Q: What does DFT (r2SCAN) give for CaAu3InAl (C2/c)?
A: The nearest neighbours (Au–Al) is 2.55 Å, the nearest neighbours (Au–In) is 2.76 Å and the nearest neighbours (Ca–Au) is 3.06 Å.